First-principles data

BiInO3 in R3c by GGA-PBEsol -> volume of the unit cell (hexagonal axes) 430.4 Å³, number of atoms in the cell 30